First-principles data

| formula | symmetry | system | method | remark | result |
|---|---|---|---|---|---|
| tetragonal LaFe₂P₂ | I4/mmm | - | r²SCAN | - | percentage of the positive CTE contribution offset by negative-Grüneisen modes at 300 K (r2SCAN) 0.00 %; αV/3 at 300 K (r2SCAN, full QHA) 11.6 ppm/K |
| monoclinic W₂Mo₂S₂Te₅Se | Cm | +3% equibiaxial strain in (001), other strain components zero | rev-vdW-DF2 | doubtful | effective mass of electrons 0.60 m₀ |
| orthorhombic Ca₃VN₃ | Cmcm | hole carriers | r2SCAN+SOC | The undoped crystal's own electrons and holes change the coefficient by 10 μV/K or more up to 10¹⁹ per cm³ at 900 K, and the second set's often at heavier doping and lower temperature too. Those values hang on the gap, and on giving electrons and holes the same relaxation time. r2SCAN usually makes a gap too narrow. HSE06 gives these bands a gap of 1.89 eV | thermoelectric power at 300 K and a carrier density of 1e+18 cm⁻³ 747 uV/K; thermoelectric power at 300 K and a carrier density of 1e+19 cm⁻³ 549 uV/K; thermoelectric power at 300 K and a carrier density of 1e+20 cm⁻³ 350 uV/K; thermoelectric power at 300 K and a carrier density of 1e+21 cm⁻³ 141 uV/K |
| monoclinic C₂H₅O₃Re | P2₁/c | - | r2SCAN+SOC | - | r2SCAN-calculated gap including spin-orbit effects 3.97 eV |
| monoclinic Sr₂PdIrO₆ | C2/m | - | r²SCAN | without LO-TO splitting | ω_max(Γ) 727 1/cm |
| Tl2HgSiSe4 | I-42m | - | r2SCAN+rVV10 | - | density of states effective mass for electrons 0.53 m₀; 300 K effective density of conduction-band states NC 9.6e+18 per cm³; CB1–CB2 separation 1.16 eV; mh 0.75 m₀; hole DOS effective mass 1.3 m₀; NV (300 K) 3.6e+19 per cm³ |
| BiAuOTe | P4/nmm | - | r²SCAN | - | G 33.2 GPa; elastic modulus 87.3 GPa; Poisson coefficient 0.31; D_calc 10.8 g/cm^3; bulk modulus 77.3 GPa; universal anisotropy index A^U 0.22 |
| orthorhombic ErAu | Cmcm | - | r²SCAN | - | DOS at EF 0.65 per eV per atom |